DFT results

Task: estimate the LDA result for MoTlOCl4 (C2, no. 5) (remark: doubtful; another spin order may be lower).
Answer: net magnetic moment 0.64 μB/formula unit

Task: estimate the PBEsol result for Co8Al (I4/mmm, no. 139).
Answer: magnetic moment per formula unit 11.30 μB

Task: estimate the r2SCAN+rVV10 result for Cu2GaAlTe4 (I-42m, no. 121).
Answer: net moment per formula unit 0.00 μB

Task: estimate the r2SCAN result for Li4NdPt4 (I4/m) (remark: 4f moments left out).
Answer: total magnetization per formula unit 0.00 Bohr magnetons

Q: What does HSE06 give for KCuTe (P6_3/mmc, no. 194)?
A: The net magnetic moment is 0.00 μB per formula unit.

Task: estimate the r2SCAN result for Ca5Pd2Tl (I4/mcm, no. 140).
Answer: magnetic moment 0.00 μB/formula unit

Task: estimate the PBE0 result for Cu4Al7SbO16 (P2/m, no. 10) (remark: the magnetic order is undecided).
Answer: total magnetization per formula unit 2.00 Bohr magnetons

Task: estimate the HSE06 result for AgCr4MnSe8 (F-43m, no. 216).
Answer: total magnetic moment 16.00 μB per formula unit

Q: What does r2SCAN give for LaMg2Ni9 (R-3m, no. 166)?
A: The magnetic moment is 3.19 μB per formula unit.

Q: What does r2SCAN give for PbCrOsO6 (P312, no. 149)?
A: The total magnetic moment is 0.00 μB per formula unit.

Q: What does r2SCAN give for MnPdSb6 (C2/m, no. 12)?
A: The magnetic moment per formula unit is 0.00 μB.

Task: estimate the r2SCAN result for Nd2AlMoO6 (P2_1/c, no. 14) (remark: 4f moments left out).
Answer: total spin moment 0.00 μB per formula unit

Task: estimate the r2SCAN result for Cu4WO5 (I4, no. 79).
Answer: net magnetic moment 0.00 μB/formula unit

Q: What does r2SCAN+rVV10 give for YBiIn2O6 (Pbcm)?
A: The total magnetic moment is 0.00 μB/formula unit.

Task: estimate the PBE result for PtZn (Pm-3m, no. 221).
Answer: total magnetic moment 0.00 μB/formula unit

Q: What does r2SCAN give for MgInN (P222_1, no. 17)?
A: The net magnetic moment is 0.00 μB/formula unit.

Task: estimate the r2SCAN result for TlBa2F7 (P21/c).
Answer: magnetic moment 0.00 μB/formula unit

Q: What does vdW-DF-cx give for terbium iron garnet (TbIG) (remark: 4f moments left out)?
A: The magnetic moment is 5.0 μB per formula unit.

Task: estimate the r2SCAN result for CaIrO3-type sodium nickel trifluoride.
Answer: total magnetic moment 0.00 μB per formula unit

Q: What does r2SCAN+rVV10 give for SrPb4Se5 (P4/mmm)?
A: The net magnetic moment is 0.00 μB per formula unit.

Q: What does r2SCAN+rVV10 give for Pb3As2Te2S4 (R-3m, no. 166)?
A: The total magnetization per formula unit is 0.00 Bohr magnetons.

Q: What does OFR2 give for Heusler MnCo2Sb (Fm-3m)?
A: The total magnetic moment per formula unit is 6.0 μB.

Q: What does r2SCAN+rVV10 give for barium monoferrite (BaFe2S4) (I4/m, no. 87)?
A: The total spin moment is 0.00 μB per formula unit.

Task: estimate the r2SCAN+rVV10 result for CdAlAsSe (R3m, no. 160).
Answer: net moment 0.00 μB/formula unit

Q: What does r2SCAN+rVV10 give for Pb3TiO8 (P2/c, no. 13)?
A: The total spin moment is 0.00 μB per formula unit.

Q: What does r2SCAN+U give for NiMnSiO5 (C2/c)?
A: The total magnetic moment is 1.00 μB per formula unit.

Task: estimate the r2SCANh result for Ga2Se5 (I4/m, no. 87).
Answer: total magnetic moment per formula unit 0.00 μB

Task: estimate the r2SCAN+rVV10 result for Er4SbAs3 (Pm-3m, no. 221) (remark: 4f moments left out).
Answer: magnetic moment 0.00 μB per formula unit

Q: What does r2SCAN+rVV10 give for Ca3Y4O9 (R32)?
A: The total magnetic moment is 0.00 μB per formula unit.

Q: What does r2SCAN give for Ba2CaRuSb3 (Pmmm, no. 47)?
A: The magnetic moment is 0.00 μB per formula unit.

Task: estimate the HSE06+D3 result for chalcopyrite BeSiSb2.
Answer: total spin moment 0.00 μB per formula unit

Task: estimate the r2SCAN result for BiRhGeO6 (P-31c, no. 163).
Answer: net magnetic moment 0.00 μB per formula unit